DFT results

glassy ZrO2-SiO2 (molar ratio 61:39); r²SCAN+rVV10 (remark: a learned potential made the glass); ρ 4.21 g/cm^3
ScAg3As2O8 in #12; SevenNet-0 (machine-learned potential); lowest optical phonon frequency at Γ (imaginary shown as negative) 18.78 cm^-1
strontium sulfoapatite (Sr10(PO4)6S), absolute temperature 300 K; DFT-r2SCAN; median heat-carrier MFP 9.3 nm; v_median of heat-carrying phonons 2.6 km s⁻¹
Ti2Mo2S5Te3 in P3m1, +0.75% uniaxial strain along [1-100]; rVV10; volume per atom 22.0 Å³/atom
Ca2SF2 in #164; DFT-r2SCAN; ΔE_hull 35 meV per atom; cohesive energy E_c 5.27 eV atom⁻¹; mass density 2.89 g/cm^3
BeCo2O4 in Fd-3m, temperature: 300; DFT-HSE06; c-axis lattice thermal conductivity at room temperature from the Boltzmann transport equation with HSE06 75.62 W m-1 K-1
glassy Ge47Te13Se40 (at.%); DFT-r2SCAN (remark: a learned potential made the glass); static dielectric constant 23.054
TaRuAs in F-43m, Ta vacancy; DFT-HSE06; transition level ε(+/0) measured from the VBM 0.87 eV; transition level ε(+/0) measured down from the CBM 0.46 eV; transition level ε(0/-) measured from the VBM 0.88 eV; transition level ε(0/-) measured down from the CBM 0.45 eV; transition level ε(-/2-) measured from the VBM 0.89 eV; transition level ε(-/2-) measured down from the CBM 0.44 eV
Ag2MgSnS4 in #111, self-trapped electron polaron; DFT-r2SCAN (remark: no self-trapped carrier was found); energy gain upon self-trapping 0.00 eV
Heusler ScPd2Sn; DFT-r2SCAN; phonon energy at which the cumulative resistivity at 77 K reaches 50% of its total 6.6 meV
hexagonal Laves phase VBe2; DFT-r2SCAN; mass density 3.94 g/cm^3; cohesive energy E_c 4.34 eV atom⁻¹; DOS at E_F 0.532 per eV per atom [measured: density 3.834 g/cm³ (X-ray density)]
Pd(111)/GeO2(0001) (quartz structure); r²SCAN+rVV10 (remark: this method failed a lab check: a work of adhesion's change between two substrates); ideal work of separation (W_sep) 0.510 J/m2; metal–substrate work of adhesion W_a (not exceeding 2σ_metal) 0.515 J/m2; θ_c 137 degrees